First-principles data

NaHgSb (P6_3/mmc) by r2SCAN+rVV10 => energy of formation -0.28 eV per atom
ordered In0.75Ga0.25Te (I422) by DFT-PBE => energy of formation -0.25 eV per atom
Rh3TlC (Pm-3m) by DFT-r2SCAN => energy of formation 0.04 eV per atom
Sr3TiNb2O10 (Cmcm) by DFT-PBEsol => energy of formation -3.08 eV per atom
Li3Ca2Mg (R-3m) by r2SCAN+rVV10 => energy of formation -0.05 eV per atom
RuOClF2 (P4_2/mnm) by r2SCAN+rVV10 => energy of formation -1.34 eV per atom
K4Cl3F (Pm-3m) by DFT-PBE => energy of formation -2.11 eV per atom
HfIr3 (P63/mmc) by DFT-r2SCAN => energy of formation -0.78 eV per atom